Computed values

Task: estimate the r2SCAN result for Zr3Zn3N (space group #227).
Answer: density 7.29 g/cm³, energy above competing phases -23 meV/atom, cohesive energy 4.60 eV/atom and states at Fermi level 0.54 per eV per atom

Task: estimate the r2SCAN+rVV10 result for C7H14ClNO6 (space group #2).
Answer: energy above hull 231 meV/atom, cohesive energy 4.33 eV/atom and density 1.55 g/cm³

Q: What does r2SCAN give for Nb2CS MAX phase (space group #194)?
A: The states at the Fermi level is 0.44 per eV per atom.

Q: What does r2SCAN give for ScNbO4 (space group #30) (600 K)?
A: The lattice thermal conductivity (a) is 4.4 W/(m K), the lattice thermal conductivity (b) is 4.3 W/(m K) and the lattice thermal conductivity (c) is 3.3 W/(m K).

Task: estimate the r2SCAN+rVV10 result for La2CoZnTe (space group #123).
Answer: states at Fermi level with spin-orbit coupling 0.44 per eV per atom

Task: estimate the HSE06 with spin–orbit coupling result for electron carriers in HfTi2Ni3PdAs4 (space group #6).
Answer: Seebeck coefficient at 300 K (doping 1e+18 per cm³) -13 μV/K, Seebeck coefficient at 300 K (doping 1e+19 per cm³) -13 μV/K, Seebeck coefficient at 300 K (doping 1e+20 per cm³) -17 μV/K and Seebeck coefficient at 300 K (doping 1e+21 per cm³) -34 μV/K

Task: estimate the HSE06 with spin-orbit coupling result for Bi4Po3 (space group R-3m).
Answer: band gap by HSE06 with spin-orbit coupling 0.00 eV, inversion energy by HSE06 (negative if inverted) -0.36 eV and topological band gap by HSE06 0.00 eV

Task: estimate the r2SCAN result for Ca2Cu2Ge (space group #15).
Answer: states at the Fermi level 0.24 per eV per atom

Q: What does r2SCAN+rVV10 give for the (001) surface of BaSrMgAs2 (space group Cmc21) (remark: may be polar)?
A: The surface energy is 0.82 J/m².

Task: estimate the r2SCAN+rVV10 shifted to the HSE06 gap result for AgInI2 (space group C2/m).
Answer: theoretical onset above band gap 0.08 eV, onset of direct absorption at 10 per μm 3.04 eV, direct absorption at 589 nm 0.00 per μm and efficiency of an ideal solar cell 0.5 μm thick by direct absorption 13.7 %

Task: estimate the r2SCAN result for ScZrV2Sb2 (space group #107).
Answer: permittivity at 633 nm (ε1) 2.2 and permittivity at 633 nm (ε2) 18

Q: What does r2SCAN give for Ti5TaZn4 (space group P4/mmm)?
A: The theoretical band gap with spin-orbit coupling is 0.00 eV.

Q: What does r2SCAN give for Ti2Al (space group #194)?
A: The states at the Fermi level per eV per atom of its element (Ti 3d) is 1.33 and the states at the Fermi level per eV per atom of its element (Al 3p) is 0.17.

Task: estimate the r2SCAN+rVV10 result for C7H10O4S2 (space group #9).
Answer: theoretical band gap 3.26 eV

Q: What does r2SCAN give for Ba4Sr3MgSn4 (space group #6)?
A: The hole mass (harmonic mean over directions) is 1.104 m_e.

Q: What does r2SCAN give for Li2TcF7 (space group C2/c)?
A: The distance to the next valence band of its spin is 0.00 eV.

Q: What does MACE-MPA-0 (machine-learned potential) give for Zr2Hf2S7Se (space group #8)?
A: The bulk modulus is 37 GPa.

Task: estimate the HSE06 result for Vac_P in CuAu-ordered GaAs0.5P0.5 (space group #115) (remark: further charges may be stable).
Answer: transition level above valence band (+3/+1) 0.15 eV, transition level below conduction band (+3/+1) 1.75 eV, transition level above valence band (+1/-1) 1.03 eV, transition level below conduction band (+1/-1) 0.87 eV, transition level above valence band (-1/-3) 1.82 eV and transition level below conduction band (-1/-3) 0.07 eV

Task: estimate the r2SCAN+rVV10 result for Nb(110) [Im-3m] on a SrZnF4(101) [I4_1/a] substrate (remark: this method failed a lab check: work of separation).
Answer: work of separation 1.66 J/m²

Task: estimate the HSE06 result for the Ba2CaWO6 (001) surface (space group #87) (outermost layer O, subsurface 2 Ba, from the bulk band edges).
Answer: surface ionization energy 5.26 eV

Q: What does r2SCAN give for V3P2S (space group #194)?
A: The volume is 14.2 Å³ per atom.

Task: estimate the r2SCAN+rVV10 result for CsCu2TaSe4 (space group #40).
Answer: energy of formation -0.89 eV per atom

Q: What does PET-MAD-S 1.6 (machine-learned potential) give for Cu2Cd2SSe3 (space group #65) (remark: without LO-TO splitting)?
A: The top optical phonon is 298 cm⁻¹.

Task: estimate the HSE06 result for BaLaAgS3 (space group Pnma).
Answer: theoretical band gap 2.39 eV